Computed values

According to DFT (PBEsol), Ba3CaCo2O8 (P-3m1) (remark: not the ground state; doubtful: the gap is so narrow that the bands may be inverted) has an orientationally averaged effective hole mass (harmonic average) of 1.839 m_e.

According to DFT (PBEsol), rhombohedral Mg2LuSbO6 (R3, #146) has an orientationally averaged effective hole mass (harmonic average) of 2.714 m_e, a shear modulus (VRH average) of 84.57 GPa, a VRH Young's modulus of 214.4 GPa, an elastic modulus C11 of 276.4 GPa and an elastic modulus C12 of 113.8 GPa.

At the r2SCAN meta-GGA level, orthorhombic Cs2PdF3Cl (Amm2, #38) (remark: doubtful: two programs disagree under PBEsol) shows an orientationally averaged effective hole mass (harmonic average) of 3.125 m_e.

At the HSE06 hybrid DFT level, Ag2LaSbTe3S (Pm) (on the lattice of Na2LaSbTe3S) (remark: doubtful) shows an orientationally averaged effective hole mass (harmonic average) of 0.320 m_e.

At the r2SCAN meta-GGA level, trigonal Sr3MgFe2O9 (P-3m1, #164) ((0001)-plane biaxial strain: -4.5%) (remark: doubtful) shows an orientationally averaged effective hole mass (harmonic average) of 1.199 m_e.

At the r2SCAN meta-GGA level, Cd4Zn2S3Se3 (P3m1) shows an orientationally averaged effective hole mass (harmonic average) of 0.420 m_e, a shear modulus (VRH average) of 18.75 GPa, a VRH Young's modulus of 50.83 GPa, an elastic modulus C11 of 81.92 GPa and an elastic modulus C12 of 46.33 GPa.

At the rev-vdW-DF2 level, hexagonal WSSe (P-6m2, #187) ((0001)-plane biaxial strain: +0.5%) shows an orientationally averaged effective hole mass (harmonic average) of 0.747 m_e, an energy difference ΔE with respect to the unstrained lattice of 0.717 meV/atom and an average in-plane normal stress (+ tensile, − compressive) of 1.272 GPa.

At the DFT-LDA level, SiH4 (I-43m) (-2.4% biaxial strain in the (111) plane) shows an orientationally averaged effective hole mass (harmonic average) of 0.854 m_e, an energy difference ΔE with respect to the unstrained lattice of 1.483 meV/atom and an average in-plane normal stress (+ tensile, − compressive) of -0.718 GPa.

According to GLLB-SC, trigonal Zn3STe2 (P3m1, #156) (uniaxial strain ∥ [1-100]: +0.5%) has an orientationally averaged effective hole mass (harmonic average) of 0.307 m_e.

According to SOGGA, NaLi2Rh3S6 (R-3) has an orientationally averaged effective hole mass (harmonic average) of 1.229 m_e, a shear modulus (VRH average) of 38.59 GPa, a VRH Young's modulus of 99.05 GPa, a Γ-point frequency of the computational cell's topmost phonon branch of 366.0 cm^-1, an excess enthalpy over a mechanical mixture of P-3m1 LiRhS2 and P-3m1 NaRhS2 of 17.80 meV/atom and a Poisson's ratio from the Hill-averaged bulk and shear moduli of 0.283.

At the BEEF-vdW level, Sr3Ca3As4P2 (P-62m) (remark: doubtful: the gap is so narrow that the bands may be inverted) shows an orientationally averaged effective hole mass (harmonic average) of 0.543 m_e.

According to WC, trigonal LaAgCdP2 (P3m1, #156) has an orientationally averaged effective hole mass (harmonic average) of 0.226 m_e.

At the r2SCAN+D3(BJ) level, monoclinic C4H21NO6 (P21/m, #11) (at a pressure of 0.5 GPa) (remark: doubtful: two programs disagree under rVV10) shows an orientationally averaged effective hole mass (harmonic average) of 4.487 m_e.

At the HSE06+D3(BJ) level, Sc2CF2 (P-3m1) (remark: doubtful) shows an orientationally averaged effective hole mass (harmonic average) of 1.004 m_e.

At the DFT-LDA level, tetragonal CsTl2NbTe4 (I-42m, #121) (remark: doubtful) shows an orientationally averaged effective hole mass (harmonic average) of 0.516 m_e.

According to DFT-LDA, cubic ordered Cd0.5Zn0.5Sc2O4 (F-43m, #216) has an orientationally averaged effective hole mass (harmonic average) of 0.914 m_e.

According to MVS, MoWO6 (Pma2) (remark: doubtful) has an orientationally averaged effective hole mass (harmonic average) of 1.507 m_e.

According to r2SCAN+D3(BJ), tetragonal NaCuBi2O2S2 (P-4m2, #115) has an orientationally averaged effective hole mass (harmonic average) of 0.952 m_e and a median energy of optical excitations of 4.835 eV.

According to optB88-vdW, MgGeSe2 (P-3m1) has an orientationally averaged effective hole mass (harmonic average) of 0.572 m_e, a shear modulus (VRH average) of 34.00 GPa, a VRH Young's modulus of 84.92 GPa, an elastic modulus C11 of 96.63 GPa and an elastic modulus C12 of 34.81 GPa.

According to r2SCAN meta-GGA, monoclinic Ba2LaTaO6 (C2/m, #12) (uniaxial strain ∥ [100]: -0.5%) (remark: doubtful) has an orientationally averaged effective hole mass (harmonic average) of 1.619 m_e.

At the rev-vdW-DF2 level, monoclinic In2Se5 (Cc, #9) (uniaxial strain ∥ [100]: -2%) shows an orientationally averaged effective hole mass (harmonic average) of 0.972 m_e, an energy difference ΔE with respect to the unstrained lattice of 1.657 meV/atom and a stress along the uniaxial loading direction (positive for tension) of -0.953 GPa.

According to r2SCAN meta-GGA, orthorhombic Li2ZnGeS4 (Pmn21, #31) has an orientationally averaged effective hole mass (harmonic average) of 0.855 m_e.

According to optB86b-vdW, ZrSHCl (R3m) has an orientationally averaged effective hole mass (harmonic average) of 0.868 m_e.

According to SOGGA, monoclinic ordered SnTe0.125Se0.875 (Cm, #8) has an orientationally averaged effective hole mass (harmonic average) of 0.362 m_e.

At the r2SCAN+D3(BJ) level, Sc2Bi2Sb2Te9 (Cm) shows an orientationally averaged effective hole mass (harmonic average) of 0.264 m_e.

According to r2SCAN+D3(BJ), monoclinic SiH2Br2 (C2/c, #15) has an orientationally averaged effective hole mass (harmonic average) of 2.821 m_e.

At the r2SCAN+D3(BJ)+SOC level, a sheet of monoclinic ordered Hf0.6Zr0.4S0.8Se1.2 (Cm, #8) (2L) shows an orientationally averaged effective hole mass (harmonic average) of 0.207 m_e.

At the r2SCAN meta-GGA level, cubic HfGe5N8 (F-43m, #216) shows an orientationally averaged effective hole mass (harmonic average) of 0.812 m_e, a Γ-point frequency of the computational cell's topmost phonon branch of 950.6 cm^-1 and an excess enthalpy over a mechanical mixture of Fd-3m Ge3N4 and Fd-3m Hf3N4 of 102.6 meV/atom.

At the optPBE-vdW level, rhombohedral Mg3Al2Se6 (R3, #146) shows an orientationally averaged effective hole mass (harmonic average) of 1.486 m_e.

At the DFT (PBEsol) level, rhombohedral MgCN2 (magnesium cyanamide) (R-3m, #166) (uniaxial strain ∥ [0001]: -3%) shows an orientationally averaged effective hole mass (harmonic average) of 1.159 m_e, an energy difference ΔE with respect to the unstrained lattice of 10.43 meV/atom and a stress along the uniaxial loading direction (positive for tension) of -10.03 GPa.

According to r2SCAN meta-GGA, orthorhombic Sc2Se2Te (Immm, #71) (+1% biaxial strain in (001), no Poisson relaxation) has an orientationally averaged effective hole mass (harmonic average) of 0.266 m_e, an energy difference ΔE with respect to the unstrained lattice of 2.323 meV/atom and an average in-plane normal stress (+ tensile, − compressive) of 1.349 GPa.

According to DFT (PBEsol), tetragonal Na2BaSiS4 (I-42m, #121) has an orientationally averaged effective hole mass (harmonic average) of 1.234 m_e, a shear modulus (VRH average) of 10.07 GPa, a VRH Young's modulus of 27.63 GPa, an elastic modulus C11 of 71.34 GPa and an elastic modulus C12 of 18.99 GPa.